Simulation summary

We ran DFT (r2SCAN) on LuWO$_{4}$Br (space group P4/nmm) and found that its net magnetic moment is 0.00 μB/formula unit.
We ran DFT (r2SCAN) on PbThSe (space group Cmcm) and found that its net magnetic moment is 0.00 μB/formula unit.
We ran DFT (r2SCAN) on CdPtF6 (space group R-3) and found that its net magnetic moment is 0.00 μB/formula unit.
When TlCuMn2Te4 (space group Cmcm) is calculated with r²SCAN+rVV10, the net magnetic moment is 8.17 μB/formula unit.
When Fe$_{3}$Ni (space group P6$_{3}$/mmc) is calculated with hybrid DFT (HSE06) (remark: not the ground state), the net magnetic moment is 10.02 μB/formula unit.
When Mn$_{3}$Pb (space group P6$_{3}$/mmc) is calculated with hybrid DFT (HSE06) (remark: another spin order may be lower), the net magnetic moment is 12.91 μB/formula unit.
We ran DFT (r2SCAN) on Na$_{2}$HgO$_{2}$ (space group I4/mmm) and found that its net magnetic moment is 0.00 μB/formula unit.
We ran DFT (r2SCAN) on Sc$_{2}$CF (space group P4/mmm) and found that its net magnetic moment is 0.00 μB/formula unit.
We ran r²SCAN+rVV10 on 2H-molybdenum(IV) sulfide and found that its net magnetic moment is 0.00 μB/formula unit.
When Heusler MnCo2Sb (space group Fm-3m) is calculated with DFT (PBE), the net magnetic moment is 5.94 μB/formula unit.
When Mg$_{2}$C (dimagnesium carbide) (space group Fm$\bar{3}$m) is calculated with DFT (r2SCAN), the net magnetic moment is 0.00 μB/formula unit.
We ran hybrid DFT (HSE06) on Mn$_{3}$Pt (space group Pm$\bar{3}$n) (remark: not the ground state) and found that its net magnetic moment is 13.34 μB/formula unit.